Computed values

formula; symmetry; functional; result
face-centered cubic Pt; -; vdW-DF-C09; "unit-cell volume 60.42 Å³; number of atoms in the cell 4"
Ag2Au2In; C2/c; DFT (r2SCAN); cell volume (Z = 4) 363.4 Å³
Au2GaSb2; Cmc21, no. 36; SevenNet-l3i5 (machine-learned potential); "conventional cell volume 507.4 Å³; number of atoms in the cell 20"
YPdRuO5; P21/c, no. 14; DFT (r2SCAN); volume of the unit cell (32 atoms) 381.8 Å³
Co2RuZnN; P4/mmm, no. 123; DFT (r2SCAN); unit cell volume (5 atoms) 55.50 Å³
MoNbN2; P-6m2, no. 187; PET-OMat-S (machine-learned potential); "unit-cell volume 41.87 Å³; number of atoms in the cell 4; volume per atom 10.47 Å³"
B4P2AsSb; R3m; OFR2; "unit-cell volume (hexagonal axes) 330.8 Å³; number of formula units Z 3"
Hf3Nb5C2N6; Amm2; DFT (r2SCAN); unit cell volume (Z = 2) 359.7 Å³
beta′-CuZn; -; DFT (r2SCAN); "unit-cell volume 24.86 Å³; number of formula units Z 1"
Al2PdAu; Fm-3m, no. 225; DFT-LDA; "cell volume V 233.8 Å³; number of atoms in the cell 16; volume per atom 14.61 Å³"
InAl3N3As; P3m1; SCAN+rVV10; "unit cell volume 113.1 Å³; number of atoms in the cell 8"
LiAs5O12; Pm, no. 6; r2SCAN+rVV10; "unit cell volume 191.5 Å³; number of atoms in the cell 18"